Crystal & Space group & Method & Result \\
\hline
Sc$_2$CoRh & P4/mmm & DFT-r2SCAN & largest local spin moment inside an integration sphere 1.29 μ_B \\
Zr$_5$Co$_2$Bi$_2$ & Cmce & DFT-r2SCAN & largest local spin moment inside an integration sphere 0.63 μ_B; energy change from the most favourable altermagnetic order to the most favourable competing order -0.1 meV per magnetic atom \\
CoTi$_3$S$_6$ & P-31c & DFT-r2SCAN & largest local spin moment inside an integration sphere 1.78 μ_B \\
Ag$_2$CuCoO$_4$ & P2/m & r2SCAN+U & largest local spin moment inside an integration sphere 0.94 μ_B \\
CeNiAsO & P4/nmm & DFT-r2SCAN & largest local spin moment inside an integration sphere 0.69 μ_B \\
YCo$_2$Zn$_4$ & I4/mmm & DFT-r2SCAN & largest local spin moment inside an integration sphere 1.81 μ_B \\
Sr$_2$La$_2$CuMnO$_8$ & Pmmm & r2SCAN+U & largest local spin moment inside an integration sphere 3.16 μ_B \\
Sc$_5$Cl$_8$ & C2/m & r2SCAN+rVV10 & largest local spin moment inside an integration sphere 0.32 μ_B \\
Y$_4$Fe$_3$C$_5$ & C2/m & DFT-r2SCAN & largest local spin moment inside an integration sphere 2.12 μ_B \\
InCrO$_4$ & Cmcm & r2SCAN+U & largest local spin moment inside an integration sphere 0.78 μ_B \\
MgFeP$_2$O$_7$ & P-1 & r2SCAN+U & largest local spin moment inside an integration sphere 3.37 μ_B \\
Mn$_2$O(PO$_4$) & P-1 & r2SCAN+U & largest local spin moment inside an integration sphere 4.09 μ_B \\
FeRuRh$_6$ & P4/mmm & DFT-r2SCAN & largest local spin moment inside an integration sphere 3.43 μ_B \\
MnCoZn4 & C2/m & DFT-r2SCAN & largest local spin moment inside an integration sphere 3.75 μ_B \\
VPd$_{12}$Sn$_3$ & P4/mmm & DFT-r2SCAN & largest local spin moment inside an integration sphere 1.69 μ_B \\
Mn(N$_2$H$_4$)(SO$_4$) & Pccn & DFT-r2SCAN & largest local spin moment inside an integration sphere 4.24 μ_B; average spin splitting within 1 eV below the valence band maximum 0.004 eV; mean spin splitting ⟨ΔE$_s$⟩ of the empty bands (lowest 1 eV) 0.002 eV; energy change from the most favourable altermagnetic order to the most favourable competing order 0.5 meV per magnetic atom \\
Ti6CuBi2 & P-62m & DFT-r2SCAN & largest local spin moment inside an integration sphere 0.67 μ_B \\
CeFe2Al10 & Cmcm & DFT-r2SCAN & largest local spin moment inside an integration sphere 1.23 μ_B; energy change from the most favourable altermagnetic order to the most favourable competing order -6.5 meV per magnetic atom \\
ZrTi$_5$Ga$_3$ & P6$_3$/mcm & DFT-r2SCAN & largest local spin moment inside an integration sphere 0.95 μ_B; average spin splitting within 1 eV below the valence band maximum 0.020 eV; mean spin splitting ⟨ΔE$_s$⟩ of the empty bands (lowest 1 eV) 0.023 eV; max. current spin polarization P$_{max}$ 0.0 %; energy change from the most favourable altermagnetic order to the most favourable competing order 0.3 meV per magnetic atom \\
Sr2YFe2GaO7 & Cc & r2SCAN+U & largest local spin moment inside an integration sphere 3.28 μ_B; energy change from the most favourable altermagnetic order to the most favourable competing order -1.1 meV per magnetic atom \\
Sr2Bi2Ti2OF2 & I4/mmm & DFT-r2SCAN & largest local spin moment inside an integration sphere 0.56 μ_B; energy change from the most favourable altermagnetic order to the most favourable competing order -30 meV per magnetic atom \\
Li$_4$RuTcO$_6$ & C2 & DFT-r2SCAN & largest local spin moment inside an integration sphere 1.25 μ_B \\
TiF$_3$ & Cmmm & r2SCAN+U & largest local spin moment inside an integration sphere 0.72 μ_B \\
C$_{13}$H$_9$MnNO$_5$ & Imma & r2SCAN+rVV10 & largest local spin moment inside an integration sphere 4.14 μ_B; average spin splitting within 1 eV below the valence band maximum 0.008 eV; mean spin splitting ⟨ΔE$_s$⟩ of the empty bands (lowest 1 eV) 0.014 eV; energy change from the most favourable altermagnetic order to the most favourable competing order 0.0 meV per magnetic atom \\